Calculated properties

In₂Te₂Se (Cc) / r2SCAN+rVV10 and r2SCAN / elastic constant C11: 51.7 GPa / elastic constant C12: 17.1 GPa / elastic constant C13: 10.8 GPa / elastic constant C22: 41.7 GPa / elastic constant C23: 7.1 GPa / elastic constant C33: 53.4 GPa
Y₂NiPt₄Ge₃ (P4̄m2) / r2SCAN meta-GGA (remark: elastically unstable) / elastic constant C11: 171 GPa / elastic constant C12: 117 GPa / elastic constant C13: 148 GPa / elastic constant C33: 214 GPa / elastic constant C44: 32.1 GPa / elastic constant C66: -11.7 GPa
LaAu₃Al₄ (P4/mmm) / r2SCAN meta-GGA / elastic constant C11: 164 GPa / elastic constant C12: 70.4 GPa / elastic constant C13: 87.3 GPa / elastic constant C33: 151 GPa / elastic constant C44: 49.1 GPa / elastic constant C66: 29.4 GPa
La₅Pt₂In (I4/mcm) / r2SCAN meta-GGA / elastic constant C11: 66.9 GPa / elastic constant C12: 55.6 GPa / elastic constant C13: 35.8 GPa / elastic constant C33: 58.3 GPa / elastic constant C44: 15.5 GPa / elastic constant C66: 16.3 GPa
Y₂FeRh₄B₄ (Fmmm) / r2SCAN meta-GGA / elastic constant C11: 405 GPa / elastic constant C12: 100 GPa / elastic constant C13: 105 GPa / elastic constant C22: 290 GPa / elastic constant C23: 149 GPa / elastic constant C33: 390 GPa
orthorhombic ErFeO₃ / r2SCAN+U / elastic constant C44: 87.4 GPa / elastic constant C55: 87.9 GPa / elastic constant C66: 122 GPa
Y₄NiAl₁₂ (Im3̄m) / r2SCAN meta-GGA / elastic constant C11: 180 GPa / elastic constant C12: 41.1 GPa / elastic constant C44: 73.1 GPa
TiIr4Zn2Ge (P4/mmm) / r2SCAN meta-GGA / elastic constant C11: 372 GPa / elastic constant C12: 145 GPa / elastic constant C13: 241 GPa / elastic constant C33: 239 GPa / elastic constant C44: 109 GPa / elastic constant C66: 96.7 GPa
NiPd₂Zn₃ (P4/mmm) / r2SCAN meta-GGA / elastic constant C11: 232 GPa / elastic constant C12: 115 GPa / elastic constant C13: 152 GPa / elastic constant C33: 178 GPa / elastic constant C44: 95.1 GPa / elastic constant C66: 68.1 GPa
Rb₂CdPb (Cmcm) / r2SCAN meta-GGA / elastic constant C44: 12.6 GPa / elastic constant C55: 5.0 GPa / elastic constant C66: 3.3 GPa
Sc₆BTe₅ (C2/m) / r2SCAN meta-GGA / elastic constant C44: 38.9 GPa / elastic constant C55: 42.8 GPa / elastic constant C66: 34.1 GPa / elastic constant C15: -4.2 GPa / elastic constant C25: 1.9 GPa / elastic constant C35: -0.3 GPa
ZrTiPd2Cu2Al2 (P-4m2) / r2SCAN meta-GGA / elastic constant C11: 236 GPa / elastic constant C12: 89.0 GPa / elastic constant C13: 141 GPa / elastic constant C33: 184 GPa / elastic constant C44: 70.5 GPa / elastic constant C66: 24.2 GPa
V₂CoGa (Immm) / r2SCAN meta-GGA / elastic constant C44: 122 GPa / elastic constant C55: 160 GPa / elastic constant C66: 98.7 GPa
ZrNi₆Si₄ (P6̄m2) / r2SCAN meta-GGA / elastic constant C11: 303 GPa / elastic constant C12: 159 GPa / elastic constant C13: 147 GPa / elastic constant C33: 326 GPa / elastic constant C44: 99.6 GPa
Zn2FeV3O11 (P-1) / r2SCAN+U / elastic constant C11: 215 GPa / elastic constant C12: 102 GPa / elastic constant C13: 108 GPa / elastic constant C22: 201 GPa / elastic constant C23: 95.1 GPa / elastic constant C33: 176 GPa
SrY₈ (Fmmm) / r2SCAN meta-GGA / elastic constant C44: 29.9 GPa / elastic constant C55: 28.6 GPa / elastic constant C66: 32.2 GPa
Zr₆Rh₁₆Si₇ (Fm3̄m) / r2SCAN meta-GGA / elastic constant C11: 369 GPa / elastic constant C12: 157 GPa / elastic constant C44: 79.6 GPa
Ti4Rh7Ge6 (Im-3m) / r2SCAN meta-GGA / elastic constant C11: 311 GPa / elastic constant C12: 134 GPa / elastic constant C44: 88.6 GPa
La₂Fe₂B₂C (C2/m) / r2SCAN meta-GGA / elastic constant C46: 1.1 GPa
HfPtSi₂ (Cmcm) / r2SCAN meta-GGA / elastic constant C44: 82.7 GPa / elastic constant C55: 87.8 GPa / elastic constant C66: 88.2 GPa
Y₅CTe₄ (I4) / r2SCAN+rVV10 / elastic constant C16: -8.4 GPa
LaGa₄ (Imma) / r2SCAN meta-GGA / elastic constant C11: 103 GPa / elastic constant C12: 47.6 GPa / elastic constant C13: 56.1 GPa / elastic constant C22: 124 GPa / elastic constant C23: 31.2 GPa / elastic constant C33: 120 GPa
Y₄SnAsTe₂ (P2/m) / r2SCAN+rVV10 / elastic constant C46: 19.8 GPa
ordered HfGa₀.₅Al₀.₅ (P2₁/m) / r2SCAN meta-GGA / elastic constant C46: -17.5 GPa
Ca₂SnRuO₆ (P2₁/c) / r2SCAN meta-GGA / elastic constant C46: 1.3 GPa
Ni3Ga2Al (P-3m1) / r2SCAN meta-GGA / elastic constant C11: 298 GPa / elastic constant C12: 132 GPa / elastic constant C13: 103 GPa / elastic constant C33: 327 GPa / elastic constant C44: 52.8 GPa / elastic constant C14: 41.9 GPa
Ca₂Ga₂Al (C2/m) / r2SCAN meta-GGA / elastic constant C44: 43.5 GPa / elastic constant C55: 39.8 GPa / elastic constant C66: 40.3 GPa / elastic constant C15: -1.0 GPa / elastic constant C25: 2.8 GPa / elastic constant C35: -0.3 GPa
Ba₂BiNbO₆ (C2/m) / r2SCAN meta-GGA / elastic constant C44: 22.8 GPa / elastic constant C55: 68.1 GPa / elastic constant C66: 29.0 GPa / elastic constant C15: 9.8 GPa / elastic constant C25: -17.2 GPa / elastic constant C35: -13.5 GPa
ZnNiPdF6 (P-31c) / r2SCAN+U / elastic constant C11: 164 GPa / elastic constant C12: 94.9 GPa / elastic constant C13: 85.3 GPa / elastic constant C33: 104 GPa / elastic constant C44: 49.5 GPa / elastic constant C15: 9.9 GPa
La₂Pt₈Sb (Amm2) / r2SCAN meta-GGA / elastic constant C44: 44.6 GPa / elastic constant C55: 61.2 GPa / elastic constant C66: 21.8 GPa
Sr₂AuO₂F (R3̄m) / r2SCAN meta-GGA / elastic constant C11: 91.2 GPa / elastic constant C12: 67.9 GPa / elastic constant C13: 46.2 GPa / elastic constant C33: 54.9 GPa / elastic constant C44: 13.7 GPa / elastic constant C14: -2.1 GPa
MnFeZn₄ (P4/mmm) / r2SCAN meta-GGA / elastic constant C11: 161 GPa / elastic constant C12: 34.7 GPa / elastic constant C13: 93.8 GPa / elastic constant C33: 121 GPa / elastic constant C44: 71.3 GPa / elastic constant C66: 27.2 GPa